First-principles data

Compound	Space group	Case	Method	E(ε) − E(0) [meV atom⁻¹]	Uniaxial tensile stress (negative in compression) [GPa]
CaRh3Ge2	P6/mmm	uniaxially strained by -1% along [0001]	HISS	1.057	-2.187